DFT results

PET-MAD-S 1.6 (machine-learned potential) predicts that Nb5Mo in C2/m has a unit-cell volume (Z = 2) of 213.1 Å³.

r2SCAN predicts that CaAc2ZrO6 in P21/c has a unit cell volume of 306.0 Å³, a number of atoms in the cell of 20 and a volume per atom of 15.30 Å³.

r²SCAN+rVV10 predicts that SrCu3O4 in P4/mmm has a volume of the conventional unit cell of 104.1 Å³ and a number of formula units Z of 1.

WC gives In5As3Sb2 in Imm2 a unit cell volume of 620.2 Å³ and a number of formula units Z of 2.

LDA gives IrGa2 in Immm a conventional cell volume of 98.83 Å³ and a number of formula units Z of 2.

r²SCAN+rVV10 predicts that SrYCuTeSe2 in Cmcm has a conventional cell volume (24 atoms) of 637.4 Å³.

r2SCAN gives CrTi2S4 in C2/m a cell volume (14 atoms) of 238.1 Å³.

r²SCAN+rVV10 predicts that HfS2 (hafnium disulfide) in P63mc has a unit cell volume (Z = 2) of 135.8 Å³.

PET-MAD-S 1.6 (machine-learned potential) gives WMo2 in Fmmm a conventional cell volume (12 atoms) of 190.5 Å³ and a volume per atom of 15.87 Å³.

r²SCAN+rVV10 gives Cs2CuSbSe4 in Fddd a cell volume (64 atoms) of 2127 Å³.

mBEEF predicts that Ti2Ru6C in Fm-3m has a unit cell volume (Z = 4) of 469.1 Å³.

r2SCAN predicts that C40 tantalum digermanide has a volume of the conventional unit cell (Z = 3) of 144.3 Å³.